Simulation summary

Formula & Theory & Remark & Valence band step from MgGeP$_2$ to Si$_3$Ge [eV] & Conduction band step from MgGeP$_2$ to Si$_3$Ge [eV] \\
\hline
Si$_3$Ge (112) (P$\bar{4}$m2) [diamond structure (110)]/MgGeP$_2$ (110) (I$\bar{4}$2d) & DFT-HSE06 & not checked against measurements & 1.01 & -0.24 \\